Q: What does r²SCAN+U give for Ag2NiPdO4 (P2/m, monoclinic)?
A: The elastic constant C11 is 198 GPa, the elastic constant C12 is 82.2 GPa, the elastic constant C13 is 107 GPa, the elastic constant C22 is 218 GPa, the elastic constant C23 is 109 GPa and the elastic constant C33 is 380 GPa.

Task: estimate the r²SCAN result for AgCuAs2O6 (C2/c, monoclinic) (remark: elastically unstable).
Answer: elastic constant C44 6.0 GPa, elastic constant C55 23.8 GPa, elastic constant C66 14.1 GPa, elastic constant C15 16.3 GPa, elastic constant C25 8.6 GPa and elastic constant C35 21.3 GPa

Task: estimate the r²SCAN result for ZnTaNbO6 (P21212, orthorhombic).
Answer: elastic constant C44 63.5 GPa, elastic constant C55 78.9 GPa and elastic constant C66 82.3 GPa

Task: estimate the r²SCAN result for La6N5 (C2/m, monoclinic).
Answer: elastic constant C44 50.8 GPa, elastic constant C55 52.8 GPa, elastic constant C66 53.3 GPa, elastic constant C15 -1.7 GPa, elastic constant C25 1.8 GPa and elastic constant C35 -0.5 GPa

Q: What does r²SCAN give for Y6Al2CN (Fm-3m)?
A: The elastic constant C11 is 190 GPa, the elastic constant C12 is 38.2 GPa and the elastic constant C44 is 68.6 GPa.

Task: estimate the r²SCAN result for V3SnC (Cmcm, orthorhombic).
Answer: elastic constant C44 81.7 GPa, elastic constant C55 87.9 GPa and elastic constant C66 96.8 GPa

Task: estimate the r²SCAN result for Sr2MnHfS5 (Cmc21, orthorhombic).
Answer: elastic constant C11 114 GPa, elastic constant C12 26.5 GPa, elastic constant C13 24.9 GPa, elastic constant C22 79.0 GPa, elastic constant C23 33.8 GPa and elastic constant C33 49.1 GPa

Task: estimate the r²SCAN result for K3BS3O12 (Ibca).
Answer: elastic constant C44 10.3 GPa, elastic constant C55 7.3 GPa and elastic constant C66 10.3 GPa

Q: What does r²SCAN+rVV10 give for Ca3AlSb3 (Pnma, orthorhombic)?
A: The elastic constant C44 is 28.4 GPa, the elastic constant C55 is 28.6 GPa and the elastic constant C66 is 30.3 GPa.

Q: What does r²SCAN+U give for CuNiPt2O6 (Cmmm, orthorhombic) (remark: elastically unstable)?
A: The elastic constant C11 is 353 GPa, the elastic constant C12 is 155 GPa, the elastic constant C13 is 122 GPa, the elastic constant C22 is 414 GPa, the elastic constant C23 is 179 GPa and the elastic constant C33 is 386 GPa.

Q: What does r²SCAN give for SrIrIn5 (P4/mmm, tetragonal)?
A: The elastic constant C11 is 124 GPa, the elastic constant C12 is 32.5 GPa, the elastic constant C13 is 38.8 GPa, the elastic constant C33 is 99.3 GPa, the elastic constant C44 is 38.3 GPa and the elastic constant C66 is 33.3 GPa.

Task: estimate the r²SCAN result for YCrOTe2 (C2/m, monoclinic).
Answer: elastic constant C11 133 GPa, elastic constant C12 42.3 GPa, elastic constant C13 44.0 GPa, elastic constant C22 141 GPa, elastic constant C23 47.8 GPa and elastic constant C33 82.4 GPa

Task: estimate the r²SCAN+U result for ZnCr(BO3)2 (R-3, rhombohedral).
Answer: elastic constant C11 367 GPa, elastic constant C12 158 GPa, elastic constant C13 103 GPa, elastic constant C33 229 GPa, elastic constant C44 58.0 GPa and elastic constant C14 10.0 GPa

Task: estimate the r²SCAN result for Mg2CoRhAs2 (Ibam).
Answer: elastic constant C44 47.7 GPa, elastic constant C55 57.7 GPa and elastic constant C66 47.0 GPa

Q: What does r²SCAN give for HfCuGaAl (Pmmm)?
A: The elastic constant C44 is 90.5 GPa, the elastic constant C55 is 82.0 GPa and the elastic constant C66 is 98.6 GPa.

Task: estimate the r²SCAN+rVV10 result for Cu2TeBr6 (R-3, rhombohedral).
Answer: elastic constant C15 1.9 GPa

Q: What does r²SCAN give for BaZn3P3 (Pm-3n, cubic)?
A: The elastic constant C11 is 77.9 GPa, the elastic constant C12 is 62.8 GPa and the elastic constant C44 is 19.2 GPa.

Q: What does r²SCAN give for ScIr7 (Fm-3m, cubic)?
A: The elastic constant C11 is 526 GPa, the elastic constant C12 is 221 GPa and the elastic constant C44 is 241 GPa.

Task: estimate the r²SCAN result for La3CuO6 (P2/m, monoclinic).
Answer: elastic constant C44 30.3 GPa, elastic constant C55 75.4 GPa, elastic constant C66 47.0 GPa, elastic constant C15 -5.8 GPa, elastic constant C25 -7.9 GPa and elastic constant C35 -26.1 GPa

Q: What does r²SCAN+rVV10 give for Sr2ZnSnN (P21/m, monoclinic)?
A: The elastic constant C11 is 87.8 GPa, the elastic constant C12 is 31.8 GPa, the elastic constant C13 is 28.8 GPa, the elastic constant C22 is 87.7 GPa, the elastic constant C23 is 30.9 GPa and the elastic constant C33 is 75.5 GPa.

Q: What does r²SCAN give for Sc2NpO6 (P42/mnm, tetragonal)?
A: The elastic constant C11 is 195 GPa, the elastic constant C12 is 132 GPa, the elastic constant C13 is 139 GPa, the elastic constant C33 is 377 GPa, the elastic constant C44 is 69.2 GPa and the elastic constant C66 is 158 GPa.

Task: estimate the r²SCAN+U result for VWO4 (Cmmm, orthorhombic).
Answer: elastic constant C44 113 GPa, elastic constant C55 40.3 GPa and elastic constant C66 48.8 GPa

Q: What does r²SCAN give for Zr5CuSn3 (P63/mcm, hexagonal)?
A: The elastic constant C11 is 223 GPa, the elastic constant C12 is 83.7 GPa, the elastic constant C13 is 58.2 GPa, the elastic constant C33 is 215 GPa and the elastic constant C44 is 65.0 GPa.

Task: estimate the r²SCAN result for Y2As4O9 (P-1, triclinic).
Answer: elastic constant C11 135 GPa, elastic constant C12 37.9 GPa, elastic constant C13 13.5 GPa, elastic constant C22 113 GPa, elastic constant C23 13.8 GPa and elastic constant C33 59.2 GPa